Calculated properties

According to PBEsol + spin-orbit coupling, TaNbMn2 in P4/mmm has a bulk resistivity at room temperature of 5.8 μΩ-cm.
According to r2SCAN, Sr2LaIrO6 in R-3, No. 148 has a shear modulus μ of 40 GPa and a Young's modulus of elasticity of 108 GPa.
According to DD-RSH-CAM, Mg on the Lu site in scheelite lutetium vanadate has an ε(+1/-1) − Ev of 1.67 eV and an Ec − ε(+1/-1) of 3.70 eV.
According to r2SCAN+rVV10, Bi4As2Se3 in P-3m1, No. 164 has a nearest-neighbour Bi–Se distance of 2.85 angstrom and a nearest-neighbour Bi–As distance of 2.88 angstrom.
At the r2SCAN level, ordered Sr0.75Ca0.25 in Imm2, No. 44 shows a V/N of 53.2 Å3/atom.
At the HSE06 level, Mg2In2O5 in Cmcm, No. 63 shows a V/N of 11.0 Å3/atom.
At the r2SCAN level, YBiO2Se in P2_1/m, No. 11 shows a formation energy relative to the convex hull of 82 meV atom⁻¹, an E_coh of 5.15 eV per atom, a density of 7.02 g/cm³ and a DFT+SOC formation energy of -2.134 eV per atom.
At the r2SCAN + spin-orbit coupling level, electrons in Ge5SeS4 in C2/m (remark: The undoped crystal's own electrons and holes change the coefficient by 10 μV/K or more up to 10¹⁹ per cm³ at 300 K, up to 10¹⁹ at 600 K and up to 10²⁰ at 900 K, and the second set's often at heavier doping and lower temperature too. Those values, of which some even have their sign reversed, hang on the gap, and on giving electrons and holes the same relaxation time. r2SCAN usually makes a gap too narrow. HSE06 gives these bands a gap of 0.14 eV) shows a thermopower S with 1e+18 carriers/cm³ at 600 K of 31 μV/K, a thermopower S with 1e+19 carriers/cm³ at 600 K of -67 μV/K, a thermopower S with 1e+20 carriers/cm³ at 600 K of -169 μV/K and a thermopower S with 1e+21 carriers/cm³ at 600 K of -80 μV/K.